Computed values

crystal	symmetry	case	method	remark	result
YPS	Pnma	-	r²SCAN	-	electron effective mass along the a axis 0.13 mₑ; electron effective mass along b 0.57 mₑ; electron mass parallel to the c-axis 28 mₑ
Zr₂AlC MAX phase	P6₃/mmc	-	r²SCAN	-	λ_dip (reflectance) 530 nm; reflectivity at the dip 39 %
FrHgPuSe₃	Cmcm	-	r2SCAN+rVV10	-	ΔH_f -1.32 eV per atom
Th3Ni3Sb4	I-43d	(211) surface, no spin	r2SCAN+rVV10	may be polar	γ_surf 1.58 J m-2
ScRhNiSn	F-43m	-	RPA@r2SCAN	-	ΔH_f -0.73 eV per atom
Al₄SbAs₃	P-43m	-	r2SCAN+rVV10	-	highest principal lattice thermal conductivity (LTC) at 300 K from an r2SCAN phonon BTE calculation 52.79 W/(m K)
Cu₃WTe₄	P-43m	-	r2SCAN+rVV10	-	color coordinate L* 72; CIE a* -6; CIELAB b* 12; C* 13
Ca4MgN	Cmcm	-	r2SCAN+rVV10	-	principal EFG component V_zz at the N site 1.11 ×10²¹ V/m²; N quadrupolar asymmetry parameter η_Q 0.21; N quadrupolar coupling magnitude 0.551 MHz; highest N NQR frequency 0.443 MHz
CaSbTe2F	P4/nmm	121Sb Mössbauer spectrum	r2SCAN+rVV10	-	Sb IS vs. InSb -4.92 mm/s; Sb quadrupolar asymmetry parameter η_Q 0.00
Ta₃Nb₅Au₂	Amm2	-	DFT-LDA	-	DOS within ~0.4 eV of E_F 0.964 states/eV per atom
LaTaSn	P4/nmm	-	r²SCAN	-	color coordinate L* 76; CIE a* -1; CIELAB b* 3; C* 3
Sb₅O₆(PO₄)	P2₁2₁2₁	-	r²SCAN	without LO-TO splitting	highest phonon wavenumber at q = 0 (without LO–TO splitting) 1055 cm⁻¹
GaAl₂P₂Sb	I-4m2	biaxial ε_∥ = +1%, (001) plane	r²SCAN	-	lattice strain Δd/d_0 of the (001) planes -0.915 %
MoIr2	Cmcm	-	r²SCAN	-	number of electrons in occupied 4d states per Mo atom 5.2; E_F-referenced center of mass of the occupied Mo 4d partial DOS -3.11 eV; number of electrons in occupied 5d states per Ir atom 7.8; E_F-referenced center of mass of the occupied Ir 5d partial DOS -3.67 eV
olivine MnFeSiO₄	-	-	HSE	-	calculated min. direct gap 3.29 eV
YbSi₂(11-21) grown on Ta₂B(101)	-	-	r2SCAN+rVV10	-	ideal work of separation (W_sep) 3.93 J m-2; shortest distance across the interface 2.05 Å; ΔΦ (YbSi₂ relative to Ta₂B) 1.23 eV
Zr₃AlC	Cmcm	-	r²SCAN	-	one-dimensional rms displacement of Zr atoms at 0 K 0.035 Å; one-dimensional rms displacement of Al atoms at 0 K 0.052 Å; one-dimensional rms displacement of C atoms at 0 K 0.055 Å
Al5Sb3Se3	Pmm2	-	r2SCAN+rVV10 and r2SCAN	-	elastic modulus c44 20.6 GPa; elastic modulus c55 30.3 GPa; elastic modulus c66 10.9 GPa
Sr₃Be₂O₅	P2₁/c	-	r²SCAN	-	rigidity modulus 48.9 GPa; Young's modulus (Y) 120 GPa; Poisson ratio (ν) 0.23; ρ 4.31 g cm⁻³; modulus of hydrostatic compression 60.5 GPa; Ranganathan–Ostoja-Starzewski anisotropy index 2.0
SrCu2SeS	Cmcm	-	r²SCAN	-	S quadrupolar coupling magnitude 14.8 MHz; highest S NQR frequency 7.43 MHz
Sc₂Co₃Ir	P6₃/mmc	(10-10) face	r²SCAN	-	γ_surf 1.95 J m-2
MnTaMoO₆	P4₂nm	temperature: 300 K	r2SCAN+U	-	frequency at which the normalised accumulated lattice thermal conductivity for 100 nm crystallites reaches 50% 89 cm⁻¹; frequency at which the normalised accumulated lattice thermal conductivity for 100 nm crystallites reaches 90% 253 cm⁻¹
C₁₅H₁₆BrNO₄	P2₁	-	r2SCAN+rVV10	-	number of electrons in occupied 2p states per C atom 2.7; C 2p-band center vs. VBM (occupied states) -4.65 eV; number of electrons in occupied 1s states per H atom 0.7; H 1s-band center vs. VBM (occupied states) -5.09 eV; number of electrons in occupied 2p states per O atom 4.6; O 2p-band center vs. VBM (occupied states) -3.67 eV
CoTiS₂	Pnma	-	r²SCAN	-	Co 3d partial density of states at the Fermi level per eV per Co atom 0.46; Ti 3d partial density of states at the Fermi level per eV per Ti atom 0.20; S 3p partial density of states at the Fermi level per eV per S atom 0.072